Computed values

When K2NiP2 (space group #63) is calculated with DFT (r2SCAN), the strongest infrared line is 475 cm-1, the strongest infrared line's intensity is 121 km/mol, the total infrared intensity is 606 km/mol and the highest polar longitudinal frequency is 485 cm-1.
When SrCaZnN2 (space group #107) is calculated with DFT (r2SCAN), the strongest infrared line is 653 cm-1, the strongest infrared line's intensity is 1270 km/mol, the total infrared intensity is 4263 km/mol and the highest polar longitudinal frequency is 784 cm-1.